Ba<sub>2</sub>OTe [P4/nmm, No. 129], (111) surface plane by r²SCAN+rVV10 (remark: perhaps lowered by a distortion) => surface energy σ 0.38 J/m2
Nb<sub>3</sub>InO<sub>9</sub> [P2<sub>1</sub>, No. 4], (10-2) surface plane, terminated by 2 O, with 2 O and O beneath by r2SCAN meta-GGA => surface energy σ 0.73 J/m2
Ni3Rh8 [C2/m], (101) surface by r2SCAN meta-GGA => surface energy σ 2.57 J/m2
Mo<sub>3</sub>Y<sub>2</sub>N<sub>6</sub> [P6<sub>3</sub>/mcm, No. 193], (0001) surface plane by r2SCAN meta-GGA => surface energy σ 1.66 J/m2
ZnPd<sub>4</sub> [R-3m, No. 166], (01-15) surface plane by r2SCAN meta-GGA => surface energy σ 1.39 J/m2
α-PbO2-type GeO2 [Pbcn], (021) surface by r2SCAN meta-GGA => surface energy σ 1.29 J/m2
Mo<sub>5</sub>NbTa<sub>2</sub> [I4/mmm, No. 139], (100) surface plane, film thickness 11.2 Å by r2SCAN meta-GGA => surface energy σ 2.94 J/m2
TiCu<sub>2</sub>Rb<sub>2</sub>S<sub>4</sub> [P4<sub>2</sub>/mcm, No. 132], (100) surface plane, terminated by half a layer of Cu, with Rb beneath by r2SCAN meta-GGA => surface energy σ 0.46 J/m2
Cu3Au-type SnNi<sub>3</sub>, (211) surface plane, ISPIN = 1 by r2SCAN meta-GGA => surface energy σ 1.89 J/m2
Nb<sub>4</sub>ScB<sub>6</sub>P<sub>2</sub> [P-6m2, No. 187], (20-25) surface plane by r2SCAN meta-GGA => surface energy σ 2.60 J/m2
ZnSe [P6<sub>3</sub>mc, No. 186], (11-21) surface plane by r²SCAN+rVV10 => surface energy σ 0.60 J/m2 [experimental value: ZnSe (F-43m): surface energy 0.6 J/m² ((110) face, fracture energy, fracture experiments)]
monoclinic AgO, (110) surface plane by r2SCAN meta-GGA (remark: may be polar) => surface energy σ 0.88 J/m2
Ni2Be2P [I4mm], (001) surface, no spin by r2SCAN meta-GGA => surface energy σ 0.99 J/m2
InNi<sub>2</sub>Y<sub>2</sub> [Cmmm, No. 65], (010) surface plane, ISPIN = 1 by r2SCAN meta-GGA => surface energy σ 1.25 J/m2
Ti<sub>3</sub>Zn<sub>2</sub>O<sub>8</sub> [C2/m, No. 12], (111) surface plane, O-terminated, with O and Ti beneath by r2SCAN meta-GGA => surface energy σ 0.74 J/m2
W<sub>16</sub>O<sub>49</sub> [P1, No. 1], (110) surface plane by r2SCAN meta-GGA (remark: may be polar) => surface energy σ 0.57 J/m2
ordered Mg<sub>0.2</sub>Cd<sub>0.6</sub>Hg<sub>0.2</sub>Te [Cm, No. 8], (010) surface plane, film thickness 6.9 Å by WC (remark: doubtful: it includes the strain energy of another functional's geometry) => surface energy σ 0.34 J/m2
Zn<sub>2</sub>Ni<sub>6</sub>C [Fm-3m, No. 225], (111) surface plane, film thickness 16.6 Å by r2SCAN meta-GGA => surface energy σ 2.15 J/m2
PdPt3Se8 [R-3m], (0001) surface, ending in 4 Se over PdPt3 by r²SCAN+rVV10 => surface energy σ 0.17 J/m2
Ni<sub>12</sub>Mn<sub>3</sub>As [Im-3m, No. 229], (211) surface plane by r2SCAN meta-GGA => surface energy σ 2.24 J/m2
Cd<sub>2</sub>HgTeSe<sub>2</sub> [Imm2, No. 44], (100) surface plane by r2SCAN meta-GGA => surface energy σ 0.27 J/m2
BiGa<sub>2</sub>Ba<sub>5</sub> [I4/mcm, No. 140], (112) surface plane by r2SCAN meta-GGA => surface energy σ 0.42 J/m2
Sn<sub>2</sub>TiCuS<sub>5</sub> [Cmc2<sub>1</sub>, No. 36], (010) surface plane, S-terminated, with S and Cu beneath by r²SCAN+rVV10 => surface energy σ 0.40 J/m2
CdRb<sub>2</sub>O<sub>2</sub> [I4/mmm, No. 139], (110) surface plane by r2SCAN meta-GGA => surface energy σ 0.19 J/m2
GaPdSm [Pnma, No. 62], (100) surface plane by r2SCAN meta-GGA => surface energy σ 1.31 J/m2
Ga<sub>4</sub>Pd<sub>6</sub>Sr [P-6m2, No. 187], (11-21) surface plane by r2SCAN meta-GGA => surface energy σ 1.26 J/m2
Nb<sub>5</sub>Sr<sub>5</sub>O<sub>17</sub> [Pnnm, No. 58], (100) surface plane, terminated by 3 O (out of 5 O), with 2 O (out of 5 O), O, Sr, Nb, Sr<sub>3</sub>Nb<sub>3</sub>O<sub>5</sub>, Nb, Sr, O and 5 O beneath by r2SCAN meta-GGA => surface energy σ 1.24 J/m2
CdTlAsSe<sub>3</sub> [Pmn2<sub>1</sub>, No. 31], (021) surface plane by r²SCAN+rVV10 (remark: may be polar) => surface energy σ 0.41 J/m2
Mn4Rh3Pt [P4/mmm], (100) surface by r2SCAN meta-GGA => surface energy σ 2.19 J/m2
TaTiN<sub>3</sub> [C2/m, No. 12], (40-1) surface plane by r²SCAN+rVV10 => surface energy σ 1.17 J/m2
Al<sub>4</sub>W<sub>11</sub> [P-1, No. 2], (-221) surface plane by r2SCAN meta-GGA => surface energy σ 2.84 J/m2
melilite-type ZnSr<sub>2</sub>Ge<sub>2</sub>OS<sub>6</sub>, (201) surface plane, S-terminated, with S beneath by r2SCAN meta-GGA => surface energy σ 0.54 J/m2